DFT results

rutile tin dioxide (+3% (001) biaxial strain, out-of-plane dimension fixed) was studied in PBEsol, where its mean electron mass equals 0.15 electron masses. As measured, unstrained SnO2 (rutile, P42/mnm) has an electron mass of 0.24 m_e. Cr1 Li1 O4 Tc1 in P4_122 was studied in r2SCAN+U, where its density equals 4.94 g/cm³. B4 Nb1 Ta4 in Immm was studied in PBE, where its density equals 13.02 g/cm³, its energy above competing phases equals 24 meV/atom, its cohesive energy equals 7.88 eV/atom and its states at Fermi level equals 0.27 per eV per atom. Within r2SCAN+rVV10, Cl6 Cs2 Cu1 In1 in Fm-3m is found to have a density of 4.18 g/cm³, an energy above competing phases of 16 meV/atom and a cohesive energy of 3.34 eV/atom.